Computed values

BiP2O6 in Cmcm was studied in DFT (r2SCAN), where its visible light transmittance of a 10 nm film equals 98 %, its spectral extent of optical hyperbolicity equals 1.22 eV and its average interband dielectric loss factor ε″ over the 800–2500 nm band equals 0.01. Within r²SCAN+U, Ba₂Cr₃O₈Y in #123 is found to have a visible light transmittance of a 10 nm film of 82 %, a spectral extent of optical hyperbolicity of 0.19 eV and an average interband dielectric loss factor ε″ over the 800–2500 nm band of 0.53. Zr5TiN6 in C2/m was studied in DFT (r2SCAN), where its visible light transmittance of a 10 nm film equals 65 %, its spectral extent of optical hyperbolicity equals 0.00 eV and its average interband dielectric loss factor ε″ over the 800–2500 nm band equals 5.1.